DFT results

At the HSE12s level, RhCoP (F-43m) shows a unit cell volume (12 atoms) of 147.3 Å³.
At the HSE level, TiTaW2 (F-43m) shows a unit cell volume of 261.1 Å³ and a number of formula units Z of 4.
According to PBE0, sulvanite copper niobium sulfide (P-43m, No. 215) has a unit cell volume of 172.0 Å³ and a number of atoms in the cell of 8.
At the SevenNet-l3i5 (machine-learned potential) level, Ba3Fe2GeO9 (P-3m1) shows a unit cell volume (Z = 1) of 198.1 Å³.
At the PET-OMat-S (machine-learned potential) level, Ti2VSi2 (P4/mbm, No. 127) shows a unit cell volume of 146.3 Å³ and a number of formula units Z of 2.
According to BEEF-vdW, Sn3STe5 (P3m1, No. 156) has a unit cell volume (9 atoms) of 280.4 Å³.
At the GFN1-xTB (tight binding) level, TiW2NbS8 (P3m1, No. 156) shows a unit cell volume of 200.1 Å³ and a number of atoms in the cell of 12.
At the HSE12 level, cubic perovskite barium stannate shows a unit cell volume (Z = 1) of 69.54 Å³.